First-principles data

r²SCAN+rVV10 run on orthorhombic CsRb₄H₅ in Immm, orthorhombic finished: Cs 5p orbital occupancy per atom = 6.0, occupied Cs 5p band centre relative to the VBM = -8.17 eV, Rb 4p orbital occupancy per atom = 6.0, occupied Rb 4p band centre relative to the VBM = -10.62 eV, H 1s orbital occupancy per atom = 1.6, occupied H 1s band centre relative to the VBM = -0.55 eV
HSE06 run on tetragonal CdTh₂N₂Se₂ in P4₂/nmc, tetragonal finished: calculated minimum vertical gap between the valence and conduction bands = 2.41 eV, bandgap calculated with spin–orbit coupling (SOC) = 2.25 eV, calculated minimum direct band gap with spin-orbit coupling = 2.25 eV
HSE06 run on monoclinic Mg₅CdO₆ in C2/m, monoclinic, chlorine-for-oxygen substitution (Cl_O), site 8j at 0.24 0.18 0.24 finished: donor level (+1/0) above Ev = 4.53 eV, donor level (+1/0) below Ec = 0.03 eV
r2SCAN run on hexagonal Ba₃B₂ in P6₃/mcm, hexagonal finished: theoretical density = 3.37 g/cm^3, cohesion energy = 3.79 eV atom⁻¹, electronic DOS g(EF) = 0.67 per eV per atom
r²SCAN+U run on trigonal CsSrPuCl₆ in P-31c, trigonal finished: distance to the convex hull = 27 meV per atom, theoretical density = 3.16 g/cm^3
r2SCAN run on HfSiO4 in I41/amd, P on Si's site next to interstitial H (remark: some electrons of P_Si–H_i(-4) may be the host's own) finished: transition level (-2/-4) above Ev = 5.76 eV
r²SCAN+D4 run on trigonal Si₆As₈Se₃ in P3m1, trigonal finished: magnetic moment per atom = 0.00 μB per atom
r2SCAN run on monoclinic Ba₄AmIr₃O₁₂ in C2/m, monoclinic finished: magnitude of the Am spin magnetic moment with spin-orbit coupling = 4.40 μ_B
r2SCAN run on tetragonal Nb₂Rh₉Zn in P4/mmm, tetragonal finished: real part of the dielectric function at 633 nm = -2.4, imaginary dielectric function ε2(633 nm) = 40
r²SCAN+rVV10 run on monoclinic NpS₄Cl₄ in C2/m, monoclinic finished: magnetic moment per atom = 0.33 μB per atom
r2SCAN run on orthorhombic BaMo₂O₅(SeO₃)₂ in Cmc2₁, orthorhombic finished: RMS atomic displacement (Se, a axis, 298 K) = 0.083 angstrom, root-mean-square displacement of selenium atoms along b at 298 K = 0.102 angstrom, u_rms of Se along c at 298 K = 0.102 angstrom, RMS atomic displacement (O, a axis, 298 K) = 0.117 angstrom, root-mean-square displacement of oxygen atoms along b at 298 K = 0.140 angstrom, u_rms of O along c at 298 K = 0.137 angstrom
r²SCAN+rVV10 with HSE06 band edges run on P63mc AlN(10-10) on P41212 TeO2(100), fit 2 finished: Ev(film) - Ev(substrate) = 0.164 eV, Ec(film) - Ec(substrate) = 1.68 eV
r2SCAN run on CmCo2 in I41/amd finished: compression modulus = 105 GPa
r2SCAN run on FeCr2Se4 in C2/m, (110) surface, ending in Se over Cr finished: height of occupied surface states above the valence-band maximum (VBM) = 0.15 eV, direction-averaged surface stress (tensile positive) = 0.6 N/m
r2SCAN run on monoclinic LaGaMoO₆ in P2₁/m, monoclinic finished: theoretical density = 5.81 g/cm^3, cohesion energy = 5.87 eV atom⁻¹
TASK run on (010) monoclinic Na₅Cl₄Br surface in C2/m, monoclinic, 6.0 Å film (remark: doubtful: the result may have an error that comes from the set-up or the analysis) finished: calculated direct band gap = 6.230 eV
r2SCAN run on orthorhombic La₂AgAu₃ in Imm2, orthorhombic finished: reflectance at 450 nm = 47 %, reflectance at 550 nm = 53 %, reflectance at 633 nm = 53 %, reflectance at 650 nm = 54 %
HSE06 run on KYbZnTa2N5 in Cc finished: V/N = 15.7 Å³/atom
r2SCAN run on orthorhombic ScUS₃ in Cmcm, orthorhombic finished: magnetic moment per atom = 0.00 μB per atom
optB86b-vdW run on hexagonal rubidium arsenide in P6₃/mmc, hexagonal finished: E_form = -0.34 eV atom⁻¹
r2SCAN run on tetragonal Ta₂Pd₉Al in P4/mmm, tetragonal finished: mean Bader atomic volume of tantalum = 12.9 Å³, mean Bader atomic volume of palladium = 16.2 Å³, mean Bader atomic volume of aluminum = 8.4 Å³
PBEsol+DMFT run on (100) tetragonal YMnFeSi₂ surface in I-4m2, tetragonal, 3.8 Å film finished: largest long-lived d-shell local moment in the paramagnetic state = 3.211 μ_B, maximum equal-time d-shell moment = 3.423 μ_B
r2SCAN run on cubic NaMgCoH₆ in F-43m, cubic finished: modulus of elasticity in shear = 40.3 GPa, E = 98.0 GPa, Poisson's ratio = 0.22, theoretical density = 2.64 g/cm^3, inverse volume compressibility = 57.9 GPa, universal elastic anisotropy index = 0.02
r²SCAN with HSE06 band edges run on monoclinic Be₂Si₂As₃P in C2, monoclinic, carbon-for-phosphorus substitution (C_P), in the growth that favours it most finished: defect formation energy ΔHD,q (q = 0, EF = EV) = 2.21 eV, defect formation energy ΔHD,q (q = -1, EF = EV) = 2.26 eV